At the r2SCAN level, Ca2Zn3AlGe4 (P-4m2) shows a R at λ = 450 nm of 56 %, a R at λ = 550 nm of 52 %, a R at λ = 633 nm of 50 % and a R at λ = 650 nm of 49 %.
According to r2SCAN, tetragonal tin monophosphide (SnP) (P4/mmm, tetragonal) has a R at λ = 450 nm of 71 %, a R at λ = 550 nm of 63 %, a R at λ = 633 nm of 61 % and a R at λ = 650 nm of 60 %.
According to r2SCAN, orthorhombic TaMo7 (Cmmm, orthorhombic) has a R at λ = 450 nm of 60 %, a R at λ = 550 nm of 59 %, a R at λ = 633 nm of 60 % and a R at λ = 650 nm of 60 %.
At the r2SCAN level, orthorhombic Zr3N2 (Immm, orthorhombic) shows a R at λ = 450 nm of 53 %, a R at λ = 550 nm of 56 %, a R at λ = 633 nm of 58 % and a R at λ = 650 nm of 57 %.
At the r2SCAN level, hexagonal Zr5Sn4 (P6_3/mcm, hexagonal) shows a R at λ = 450 nm of 45 %, a R at λ = 550 nm of 46 %, a R at λ = 633 nm of 53 % and a R at λ = 650 nm of 53 %.
According to r2SCAN, orthorhombic Au2GaSn (Pmmn, orthorhombic) has a R at λ = 450 nm of 74 %, a R at λ = 550 nm of 79 %, a R at λ = 633 nm of 78 % and a R at λ = 650 nm of 77 %.
According to r2SCAN, orthorhombic PdPt3In (Pnma, orthorhombic) has a R at λ = 450 nm of 61 %, a R at λ = 550 nm of 62 %, a R at λ = 633 nm of 62 % and a R at λ = 650 nm of 63 %.
At the r2SCAN level, Hf3Ni12Sn (P4/mmm) shows a R at λ = 450 nm of 54 %, a R at λ = 550 nm of 63 %, a R at λ = 633 nm of 62 % and a R at λ = 650 nm of 63 %.
At the r2SCAN level, ThRhAl (P-62m) shows a R at λ = 450 nm of 49 %, a R at λ = 550 nm of 50 %, a R at λ = 633 nm of 56 % and a R at λ = 650 nm of 57 %.
At the r2SCAN level, orthorhombic Zr2ZnGa3 (Fmmm, orthorhombic) shows a R at λ = 450 nm of 46 %, a R at λ = 550 nm of 48 %, a R at λ = 633 nm of 49 % and a R at λ = 650 nm of 49 %.
At the r2SCAN level, hexagonal La2PtP2 (P6_3/mmc, hexagonal) shows a R at λ = 450 nm of 33 %, a R at λ = 550 nm of 38 %, a R at λ = 633 nm of 39 % and a R at λ = 650 nm of 39 %.
According to r2SCAN, tetragonal La5Au4In (P4/mmm, tetragonal) has a R at λ = 450 nm of 51 %, a R at λ = 550 nm of 63 %, a R at λ = 633 nm of 60 % and a R at λ = 650 nm of 59 %.
At the r2SCAN level, LaMgPd2Ge2 (P-3m1) shows a R at λ = 450 nm of 37 %, a R at λ = 550 nm of 36 %, a R at λ = 633 nm of 41 % and a R at λ = 650 nm of 46 %.
According to r2SCAN, Ta6RhSn (Pm-3) has a R at λ = 450 nm of 58 %, a R at λ = 550 nm of 65 %, a R at λ = 633 nm of 69 % and a R at λ = 650 nm of 69 %.
At the r2SCAN level, hexagonal LaNi6As4 (P-6m2, hexagonal) shows a R at λ = 450 nm of 41 %, a R at λ = 550 nm of 46 %, a R at λ = 633 nm of 47 % and a R at λ = 650 nm of 47 %.
According to r2SCAN, CaYZn2 (P4/mmm) has a R at λ = 450 nm of 48 %, a R at λ = 550 nm of 48 %, a R at λ = 633 nm of 45 % and a R at λ = 650 nm of 45 %.